DFT results

r²SCAN gives tetragonal Zr-Pd-Ag compound ZrPd14Ag (space group P4/mmm) an unscreened free-carrier plasma energy ħω_p of 4.48 eV, a lowest principal unscreened plasma frequency of 3.85 eV, a lowest plasmon energy of 8.15 eV, a −ε′/ε″ (633 nm) of 0.60, a solar absorptance of an opaque sample of 31 % and a visible light transmittance of a 10 nm film of 23 %.

r2SCAN+rVV10 predicts that hexagonal CdS (11-20) with a LaMg3 (110) overlayer has a smallest cross-interface atomic separation of 2.42 Å and an interface dipole barrier of -0.61 eV.

derived from AMSET without the carriers' screening of phonons (r2SCAN's bands fitted to HSE06's, with spin-orbit coupling), and from the phonons' Boltzmann equation (r2SCAN) predicts that CuAu2TaTe4 (space group P-42m) (temperature: 300) has a dimensionless figure of merit at 600 K, optimised over electron concentration, with the phonon thermal conductivity scaled from 300 K of 0.96.

MACE-MPA-0 (machine-learned potential) predicts that tetragonal cesium beryllium phosphide (CsBe4P3) (space group P4/mmm) has a cell volume per atom of 17 Å^3/atom.

r²SCAN gives the Mössbauer hyperfine parameters of 121Sb in tetragonal barium palladium platinum antimonide (Ba2PdPt3Sb4) (space group P-4m2) a ⟨δ⟩ relative to InSb of 0.33 mm/s.

HSE06 predicts that rhombohedral scandium indium aluminum nitride (ScInAl2N4) (space group R3m) (ε_biax = +0.5% in the (0001) plane) has a calculated E_g of 2.8 eV.

r²SCAN gives tetragonal Mn-Ti-Cu compound MnTiCu (space group P4/nmm) a density of electronic states g(E) within roughly 0.2 eV on either side of the Fermi level of 0.716 states/eV per atom.

r²SCAN predicts that rhombohedral cesium neptunium fluoride (CsNpF6) (space group R-3) has a minimum Np–F interatomic distance of 2.07 Å and a minimum Cs–F interatomic distance of 3.10 Å.